DFT results

[DFT-PBE] TaZrSiGe [Pmmm]: cell volume (Z = 2) = 140.8 Å³